{"compound": "Cl₅FPb₂", "space_group": "I4mm", "method": "vdW-DF3-opt2", "remark": "doubtful: it includes the strain energy of another functional's geometry", "formation energy referenced to the Fm3̄m phases of PbF₃ and PbCl₃ [meV/atom]": -13.40}